Crystal, Symmetry, System, Method, Electronic heat capacity coefficient γ [mJ/(mol K²)]
Mg₂Co₃Ga, "R3̄m, #166", +2% (0001) biaxial strain, PBEsol+DMFT, 98.28
Sc₃CoRh₂Pt₆, "C2/m, #12", -3.6% (001) biaxial strain, PBEsol+DMFT, 49.31
VCo3, P63/mmc, "(0001) surface, 12.0 Å film", PBEsol+DMFT, 23.184
SrCaNb₂O₆, "Pmn2₁, #31", -, PBEsol+DMFT, 12.23
TaNb2WS8, Imm2, -, PBEsol+DMFT, 20.33
TaGa2Co, F222, -, PBEsol+DMFT, 9.460
TiNiGe, Pnma, -, PBEsol+DMFT, 0.963
Ti₃V, -, "film with its surfaces parallel to the (110) planes, roughly 11 Å in thickness, outermost Ti sites occupied by Zr", PBEsol+DMFT, 17.920
MgCoIrSn, "F4̄3m, #216", "biaxially strained by +3% in the (110) plane, cell otherwise fixed", PBEsol+DMFT, 14.840
Ti3Ru4Al, I4/mmm, -, PBEsol+DMFT, 6.872
Hf₄VN₄, "I4/m, #87", "(110) surface, slab thickness = 14.6 Å", PBEsol+DMFT, 18.171
Zr2NbB4, Immm, -, PBEsol+DMFT, 6.027
Nb₈Ga, "Fmmm, #69", -, PBEsol+DMFT, 23.409
Ti₃VS₃Se₅, "P3m1, #156", under uniaxial strain of -1.5% in the [11̄00] direction, PBEsol+DMFT, 17.89
WMo2Al8, C2/m, -, PBEsol+DMFT, 1.42
VW₂S₆, "Cm, #8", cell parameters taken from TaW₂S₆, PBEsol+DMFT, 11.655
Co2AgSn4, R-3m, -, PBEsol+DMFT, 10.899
LaCoSnN, "P4/nmm, #129", -, PBEsol+DMFT, 13.788
Co₂Al₅, "C2/m, #12", -, PBEsol+DMFT, 7.175
ScNb2Pt6Ni3, C2/m, -, PBEsol+DMFT, 25.49
Nb₄CrOsB₄, "P4/m, #83", -, PBEsol+DMFT, 13.21
PdPtNi₂Ge₂, "P4mm, #99", -, PBEsol+DMFT, 2.634
PdAu, "P3̄m1, #164", -, PBEsol+DMFT, 3.048
Co₂NiCu₃Sn₂, "Pm, #6", -, PBEsol+DMFT, 29.640